DFT results

We ran r2SCAN, against HSE06's band edges on Zr on Nb's site in AcNbO4 (I41/a) and found that its E_A − E_V is 1.34 eV and its depth of the defect's deepest level from the nearer band edge is 1.34 eV.
When Li on Ca's site in BaCa2O3 (P-3m1) is calculated with r2SCAN, against HSE06's band edges, the E_A − E_V is 0.93 eV and the depth of the defect's deepest level from the nearer band edge is 0.93 eV.
We ran r2SCAN, against HSE06's band edges on Sn on V's site in Ca7V3N9 (P21/m) and found that its E_A − E_V is 0.29 eV, its depth of the defect's deepest level from the nearer band edge is 0.29 eV, its peak emission energy E_em of the defect is 0.58 eV and its classical capture barrier is 0.23 eV.
We ran r2SCAN+rVV10, against HSE06's band edges on Na at the Mg position (Na(Mg)) in Zn₂CdMg₂Te₅ (I4̄m2) and found that its E_A − E_V is 0.31 eV and its depth of the defect's deepest level from the nearer band edge is 0.31 eV.
When As at the S position (As(S)) in GaZn₃AgS₅ (P1) is calculated with r2SCAN, against HSE06's band edges, the E_A − E_V is 0.87 eV and the depth of the defect's deepest level from the nearer band edge is 0.87 eV.
When Ni on Ge's site in MgGeSb2 (I-42d) is calculated with r2SCAN+rVV10, against HSE06's band edges, the E_A − E_V is 0.35 eV and the depth of the defect's deepest level from the nearer band edge is 0.40 eV.
We ran r2SCAN+rVV10, against HSE06's band edges on S on I's site in SrSI (C2/m) and found that its E_A − E_V is 1.51 eV and its depth of the defect's deepest level from the nearer band edge is 1.51 eV.